CrHfCN (space group Imma) by r2SCAN (remark: another spin order may be lower) → total spin moment 2.73 μB per formula unit
beta-Mg2P2O7 (space group C2/m) by HSE06 → total magnetic moment per formula unit 0.00 μB